{"formula": "Ca3La5Se8 (calcium lanthanum selenide)", "sg": "R-3m", "xc": "r2SCAN+rVV10", "E_above_hull [meV atom⁻¹]": 44, "cohesive energy E_c [eV per atom]": 5.34, "density of states at the Fermi level [per eV per atom]": 0.39, "unrenormalised electronic heat capacity coefficient [mJ/(mol K²)]": 14.6, "ρ [g/cc]": 5.51}
{"formula": "SrPd4P2 (strontium palladium phosphide)", "sg": "P4_2/mnm", "xc": "r2SCAN", "E_above_hull [meV atom⁻¹]": 47, "cohesive energy E_c [eV per atom]": 4.33, "density of states at the Fermi level [per eV per atom]": 0.51, "unrenormalised electronic heat capacity coefficient [mJ/(mol K²)]": 8.33, "ρ [g/cc]": 8.14}
{"formula": "Sc2CuN (scandium copper nitride)", "sg": "Cmcm", "xc": "r2SCAN", "E_above_hull [meV atom⁻¹]": 94, "cohesive energy E_c [eV per atom]": 5.31, "density of states at the Fermi level [per eV per atom]": 0.57, "unrenormalised electronic heat capacity coefficient [mJ/(mol K²)]": 5.36, "ρ [g/cc]": 4.84}
{"formula": "CaCo5P3", "sg": "Cmcm", "xc": "r2SCAN", "E_above_hull [meV atom⁻¹]": 31, "cohesive energy E_c [eV per atom]": 4.60, "density of states at the Fermi level [per eV per atom]": 0.34, "unrenormalised electronic heat capacity coefficient [mJ/(mol K²)]": 7.20, "ρ [g/cc]": 6.23}
{"formula": "MnFe2B4 (manganese iron boride)", "sg": "Immm", "xc": "r2SCAN", "E_above_hull [meV atom⁻¹]": 31, "cohesive energy E_c [eV per atom]": 5.61, "density of states at the Fermi level [per eV per atom]": 0.26, "unrenormalised electronic heat capacity coefficient [mJ/(mol K²)]": 4.20, "ρ [g/cc]": 6.28}
{"formula": "Ca2Pt4AlSn3", "sg": "P-4m2", "xc": "r2SCAN", "E_above_hull [meV atom⁻¹]": 93, "cohesive energy E_c [eV per atom]": 4.88, "density of states at the Fermi level [per eV per atom]": 0.47, "unrenormalised electronic heat capacity coefficient [mJ/(mol K²)]": 11.0, "ρ [g/cc]": 9.67, "formation energy with SOC [eV per atom]": -0.826}
{"formula": "Hf2ZrCo3", "sg": "Cmmm", "xc": "r2SCAN", "E_above_hull [meV atom⁻¹]": 2, "cohesive energy E_c [eV per atom]": 5.81, "density of states at the Fermi level [per eV per atom]": 0.43, "unrenormalised electronic heat capacity coefficient [mJ/(mol K²)]": 6.06, "ρ [g/cc]": 10.73, "formation energy with SOC [eV per atom]": -0.385}
{"formula": "Ti4MnAl3 intermetallic", "sg": "P4/mmm", "xc": "r2SCAN", "E_above_hull [meV atom⁻¹]": 72, "cohesive energy E_c [eV per atom]": 4.43, "density of states at the Fermi level [per eV per atom]": 0.76, "unrenormalised electronic heat capacity coefficient [mJ/(mol K²)]": 14.40, "ρ [g/cc]": 4.42}
{"formula": "LaRhPdSnSb", "sg": "P4/nmm", "xc": "r2SCAN", "E_above_hull [meV atom⁻¹]": 33, "cohesive energy E_c [eV per atom]": 4.78, "density of states at the Fermi level [per eV per atom]": 0.49, "unrenormalised electronic heat capacity coefficient [mJ/(mol K²)]": 5.80, "ρ [g/cc]": 8.83, "formation energy with SOC [eV per atom]": -0.919}
{"formula": "BaIn2Al intermetallic", "sg": "Cmcm", "xc": "r2SCAN", "E_above_hull [meV atom⁻¹]": 99, "cohesive energy E_c [eV per atom]": 3.00, "density of states at the Fermi level [per eV per atom]": 0.32, "unrenormalised electronic heat capacity coefficient [mJ/(mol K²)]": 3.00, "ρ [g/cc]": 5.52}
{"formula": "Sc6Ag2CO", "sg": "Fm-3m", "xc": "r2SCAN", "E_above_hull [meV atom⁻¹]": 10, "cohesive energy E_c [eV per atom]": 5.00, "density of states at the Fermi level [per eV per atom]": 0.69, "unrenormalised electronic heat capacity coefficient [mJ/(mol K²)]": 16.2, "ρ [g/cc]": 4.82}
{"formula": "Mg2TiRh4Sn intermetallic", "sg": "P4/mmm", "xc": "r2SCAN", "E_above_hull [meV atom⁻¹]": 3, "cohesive energy E_c [eV per atom]": 4.89, "density of states at the Fermi level [per eV per atom]": 0.27, "unrenormalised electronic heat capacity coefficient [mJ/(mol K²)]": 5.04, "ρ [g/cc]": 8.68, "formation energy with SOC [eV per atom]": -0.746}
{"formula": "YZr2NiCu2Al3", "sg": "Amm2", "xc": "r2SCAN", "E_above_hull [meV atom⁻¹]": 28, "cohesive energy E_c [eV per atom]": 4.83, "density of states at the Fermi level [per eV per atom]": 0.63, "unrenormalised electronic heat capacity coefficient [mJ/(mol K²)]": 13.50, "ρ [g/cc]": 5.83}
{"formula": "beta-brass (CuZn)", "sg": "Pm-3m", "xc": "r2SCAN", "E_above_hull [meV atom⁻¹]": 2, "cohesive energy E_c [eV per atom]": 2.79, "density of states at the Fermi level [per eV per atom]": 0.23, "unrenormalised electronic heat capacity coefficient [mJ/(mol K²)]": 1.10, "ρ [g/cc]": 8.61, "measured": "density = 8.32 g/cm³ (zhanghengite, calculated from X-ray cell)"}
{"formula": "Ni14CuSi", "sg": "Amm2", "xc": "r2SCAN", "E_above_hull [meV atom⁻¹]": 48, "cohesive energy E_c [eV per atom]": 4.67, "density of states at the Fermi level [per eV per atom]": 1.02, "unrenormalised electronic heat capacity coefficient [mJ/(mol K²)]": 38.7, "ρ [g/cc]": 8.97}
{"formula": "Ca2NiCu", "sg": "P21/m", "xc": "r2SCAN", "E_above_hull [meV atom⁻¹]": 27, "cohesive energy E_c [eV per atom]": 3.26, "density of states at the Fermi level [per eV per atom]": 0.42, "unrenormalised electronic heat capacity coefficient [mJ/(mol K²)]": 3.96, "ρ [g/cc]": 3.74}